| formula | space group | case | theory | remark | result |
|---|---|---|---|---|---|
| AgBiCr2O8 | I-4 | - | r2SCAN with spin–orbit coupling | The undoped crystal's own electrons and holes change the coefficient by 10 μV/K or more up to 10¹⁹ per cm³ at 900 K, and the second set's often at heavier doping and lower temperature too. Those values hang on the gap, and on giving electrons and holes the same relaxation time. r2SCAN usually makes a gap too narrow. HSE06 gives these bands a gap of 2.28 eV; The holes are so heavy that they may hop rather than move in bands, which the calculation assumes | undoped Seebeck coefficient at 900 K -552 μV/K |
| NbMoAs2 | C2 | 3 + 3 superlattice | PET-MAD-S 1.6 (machine-learned potential) | - | Voigt–Reuss–Hill shear modulus 92.67 GPa; Hill-averaged Young's modulus 233.2 GPa; Poisson's ratio (Hill) 0.259; longitudinal sound velocity vl (polycrystalline) 5.843 km/s; transverse wave speed cT in a polycrystalline solid 3.335 km/s; Debye temperature (elastic) 430.2 K |
| GdBi2O4I | P4/mmm | at 600 K | r2SCAN | - | force from third-order IFCs as % of that from second-order IFCs at classical thermal displacements 22; Γ_4ph as a percentage of Γ_total for heat-carrying phonons 20; wave-like tunneling share of κL in percent 11 |
| CrPaSb2O8 | Cmmm | - | r2SCAN+U | - | average Bader charge of Cr 1.88 e; average Bader charge of Pa 2.96 e; average Bader charge of Sb 2.52 e; average Bader charge of O -1.24 e |
| CsRbH2 | P4/mmm | - | AM05 | - | CBM effective mass 0.39 m_0 |
| CuS2F | C2221 | - | r2SCAN with spin–orbit coupling | The undoped crystal's own electrons and holes change the coefficient by 10 μV/K or more up to 10²¹ per cm³ at 300 K, up to 10²¹ at 600 K and up to 10²¹ at 900 K, and the second set's often at heavier doping and lower temperature too. Those values, of which some even have their sign reversed, hang on the overlap, and on giving electrons and holes the same relaxation time. r2SCAN can close a real gap. HSE06 gives these bands no gap | Seebeck coefficient along a at zero doping and T = 300 K -12 μV/K; Seebeck coefficient along a at zero doping and T = 600 K -22 μV/K; Seebeck coefficient along a at zero doping and T = 900 K -30 μV/K; intrinsic Sbb(300 K) 6 μV/K; intrinsic Sbb(600 K) 12 μV/K; intrinsic Sbb(900 K) 16 μV/K |
| Pd9CuBi2 | P4/mmm | - | r2SCAN | - | Bi quadrupolar coupling magnitude 11.6 MHz; Bi NQR frequency ν_NQR (highest line) 1.94 MHz |
| FePd7 | I4/mmm | (114) surface, outermost layer FePd7, subsurface FePd7 | r2SCAN | - | outward relaxation of surface Pd atoms relative to the slab center -0.01 Å; outward relaxation of surface Fe atoms relative to the slab center -0.16 Å |